Simulation summary

With r²SCAN+rVV10, we obtain for NbRh8 (I4/mmm, no. 139) a shear modulus of elasticity of 156 GPa and a Young's modulus (Y) of 395 GPa.

With DFT-HSE06, we obtain for MgCd6Se5Te2 (R3m, no. 160) a unit-cell parameter a of 4.416 Å, a cell length c of 75.67 Å, a density of 5.257 g/cm3 and a mean nearest-neighbor separation of 2.674 Å.

With r²SCAN+rVV10, we obtain for NbSe3 (P21/m) a wavelength of the dip in R(λ) of 520 nm and a reflectivity at the dip of 31 %.

With r²SCAN + SOC, we obtain for holes in Ba4SrO5 (I4/m) a Seebeck coefficient at 300 K and a carrier concentration of 1e+18 cm⁻³ of 614 μV/K, a Seebeck coefficient at 300 K and a carrier concentration of 1e+19 cm⁻³ of 417 μV/K, a Seebeck coefficient at 300 K and a carrier concentration of 1e+20 cm⁻³ of 232 μV/K and a Seebeck coefficient at 300 K and a carrier concentration of 1e+21 cm⁻³ of 100 μV/K.

Calculations on In4Sb3P (Cm, no. 8) (uniaxial strain ε = +2% along [001]) with DFT-PBEsol yield an atomic volume of 32 Å^3/atom.

With vdW-DF2, we obtain for a (111) slab of Nb (Fd-3m, no. 227) (6.6 Å thick layer) a DOS near EF (about ±0.2 eV) of 1.040 states/eV per atom.

Calculations on Te substituting for Cu in stannite Cu2CdSnS4 (I-42m) (1 in 8) with MS-PBEl (remark: doubtful: it includes the strain energy of another functional's geometry) yield a substitution energy of 2.2 eV.

With DFT-r2SCAN, we obtain for Mg4PdGa3 (Pmm2) a reflectivity (450 nm) of 69 %, a reflectivity (550 nm) of 71 %, a reflectivity (633 nm) of 75 % and a reflectivity (650 nm) of 75 %.